Calculated properties

Y2WO6 (P212121), substitutional zirconium on the yttrium site (Zr_Y), 4a site at (0.02, 0.1, 0.47) by r2SCAN with HSE06 band edges (remark: further charges may be stable) => E(0/+1) - E_VBM 3.84 eV, E_CBM - E(0/+1) 1.15 eV
Bi10Mo3O24 (C2), interstitial bismuth (Bi_i) by HSE06 (remark: further charges may be stable) => E(+3/+5) - E_VBM 0.45 eV, E_CBM - E(+3/+5) 3.36 eV, E(+1/+3) - E_VBM 2.36 eV, E_CBM - E(+1/+3) 1.46 eV, E(−1/+1) - E_VBM 2.71 eV, E_CBM - E(−1/+1) 1.11 eV
Ge3Si13 (P1), hydrogen at an interstitial site (H_i) by HSE06 => E(−1/+1) - E_VBM 0.70 eV, E_CBM - E(−1/+1) 0.41 eV
glassy Zn20Sn20O60, substitutional phosphorus on the tin site (P_Sn), mean across sites by r2SCAN (remark: the same calculation in HSE06 failed its lab check; a learned potential made the glass; only 3 of 6 sites gave a value) => E(−1/+1) - E_VBM 2.03 eV
Zn4TeSe3 (R3m), N on Te's site by HSE06 => E(−1/0) - E_VBM 0.08 eV, E_CBM - E(−1/0) 1.44 eV
Al4SbAs3 (P-43m), antimony-on-aluminum antisite (Sb_Al) by HSE06 => E(+1/+2) - E_VBM 0.74 eV, E_CBM - E(+1/+2) 0.61 eV, E(0/+1) - E_VBM 1.09 eV, E_CBM - E(0/+1) 0.27 eV
Zr3GeO8 (I-42m), vacancy on the oxygen sublattice (V_O), 8i position, fractional coordinates 0.21, 0.21, 0.41 by HSE06 (remark: further charges may be stable) => E(0/+2) - E_VBM 3.02 eV, E_CBM - E(0/+2) 2.71 eV, E(−1/0) - E_VBM 5.21 eV, E_CBM - E(−1/0) 0.51 eV, E(−2/−1) - E_VBM 5.68 eV, E_CBM - E(−2/−1) 0.05 eV
MgCdTe2 (I-42d), vacancy on the tellurium sublattice (V_Te) by DD-RSH-CAM (remark: further charges may be stable) => E(0/+2) - E_VBM 1.55 eV, E_CBM - E(0/+2) 1.44 eV, E(−2/0) - E_VBM 2.56 eV, E_CBM - E(−2/0) 0.43 eV
Ba3Al(BO3)3 (R-3), substitutional potassium on the barium site (K_Ba) by r2SCAN with HSE06 band edges (remark: further charges may be stable) => E(−1/0) - E_VBM 1.35 eV, E_CBM - E(−1/0) 4.99 eV
glassy La40O60, electrons trapped by the film itself, mean across sites by HSE06 (remark: this method failed its lab check; a learned potential made the glass) => E(−1/0) - E_VBM 4.09 eV, E_CBM - E(−1/0) 0.66 eV, E(−2/−1) - E_VBM 4.51 eV, E_CBM - E(−2/−1) 0.25 eV, E(−2/0) - E_VBM 4.30 eV, E_CBM - E(−2/0) 0.46 eV
Ca2LaNbO6 (R3), substitutional zirconium on the lanthanum site (Zr_La) by r2SCAN with HSE06 band edges (remark: further charges may be stable) => E(0/+1) - E_VBM 4.32 eV
AgInSeS (I212121), Se vacancy by r2SCAN+rVV10 with HSE06 band edges (remark: further charges may be stable) => E(0/+2) - E_VBM 0.20 eV, E_CBM - E(0/+2) 1.04 eV
CaZn2Sb2 (P-3m1), substitutional lanthanum on the calcium site (La_Ca) by r2SCAN+rVV10 with HSE06 band edges (remark: further charges may be stable) => E(0/+1) - E_VBM 0.50 eV, E_CBM - E(0/+1) 0.01 eV
Mg2Cd2Te3Se (C2), substitutional nitrogen on the selenium site (N_Se) by r2SCAN+rVV10 with HSE06 band edges (remark: further charges may be stable) => E(−1/0) - E_VBM 0.33 eV, E_CBM - E(−1/0) 1.99 eV
cubic Y2O3, substitutional zirconium on the yttrium site (Zr_Y) by HSE06 => E(0/+1) - E_VBM 5.12 eV, E_CBM - E(0/+1) 0.54 eV, E(−1/0) - E_VBM 5.32 eV, E_CBM - E(−1/0) 0.34 eV
CsLiHgS2 (Cmme), interstitial sulfur (S_i) by HSE06 (remark: further charges may be stable) => E(0/+2) - E_VBM 0.54 eV, E_CBM - E(0/+2) 2.95 eV, E(−2/0) - E_VBM 2.80 eV, E_CBM - E(−2/0) 0.69 eV